Computed values

a-Zn0.71Hf0.29O1.29 / DFT-r2SCAN (remark: a learned potential made the glass) / zero-frequency dielectric constant 15.179
Ca2In3Ir (P6_3/mmc) / DFT-r2SCAN / density of states at the Fermi level 0.45 per eV per atom
Bi2MnGaO6 (P1) / r²SCAN+U / electron density-of-states effective mass 1.5 m_0 / NC (300 K) 4.4e+19 per cm³ / ΔE to next CB (same spin) 1.56 eV / energy distance to the bottom of the conduction band of opposite spin 1.33 eV / mh 1.6 m_0 / hole DOS effective mass 1.3 m_0
Sc3TiB8 (P6/mmm) / isotropic Eliashberg theory in r²SCAN / superconducting critical temperature Tc (isotropic Migdal–Eliashberg, r2SCAN) 0.0 K
K2N2O5 (P1) / DFT-r2SCAN / hole mass mh at 8 degrees from [110] 3.7 m_0 / hole mass mh at 16 degrees from [1−10] 42 m_0
H2O3V (C2/c) / r²SCAN+U+rVV10 / Curie temp. 6.3 K / TMF 13 K / Curie-Weiss temperature θCW 13 K / energy width of the spin-wave spectrum 15 meV / magnon stiffness 7.8 meV Å² / magnetic exchange stiffness (Aex) 0.06 pJ/m
Ni2PtTi3 (P2/m) / DFT-r2SCAN / Ti spin moment magnitude (with SOC) 0.35 μB / Ni spin moment magnitude (with SOC) 0.24 μB / net spin moment μS from a spin-orbit calculation 1.76 μB per formula unit
Zn5S2SeTe2 (C2/m) / DFT-r2SCAN / lowest optical phonon frequency at Γ (imaginary shown as negative) -62.10 cm^-1
FMn4O7 (P2_1) / r²SCAN+U / average volume per atom 9.6 Å^3/atom
wurtz-stannite Cu2HgSe4Si / the study of doping limits (r²SCAN, against HSE06's band edges) / EC − EF at the n-type doping limit 0.32 eV / p-type doping limit above the VBM 0.11 eV
CoFe3 (I4/mmm) / DFT-r2SCAN / average volume of iron atoms by Bader partitioning 11.3 Å³ / average volume of cobalt atoms by Bader partitioning 12.0 Å³
YCu2Si2 (I4/mmm) / DFT-r2SCAN / 1D u_rms(Y) at 0 K 0.037 Å / 1D u_rms(Cu) at 0 K 0.044 Å / 1D u_rms(Si) at 0 K 0.047 Å
Ga2HgSe2Si6 (P-3m1), carriers: electrons / DFT-HSE06 / min[E_CB2(k) − E_CB1(k)] near the conduction band edge (HSE06, no SOC, up to 5 eV) 0.06 eV
Ca3W3N5 (P-1) / DFT-r2SCAN / elastic stiffness constant C11 185 GPa / elastic stiffness constant C12 73.3 GPa / elastic stiffness constant C13 77.5 GPa / elastic stiffness constant C22 196 GPa / elastic stiffness constant C23 89.3 GPa / elastic stiffness constant C33 191 GPa
Cs2ZnTiO4 (P21) / r²SCAN, static, by perturbation theory / max. static d_eff (all polarizations parallel) 5.74 pm/V / powder-averaged static SHG coefficient 4.18 pm/V
AsGaIn3P3 (Pm), biaxially strained by -2.25% in the (001) plane, cell otherwise fixed / r²SCAN50 / computed band-gap energy 3.72 eV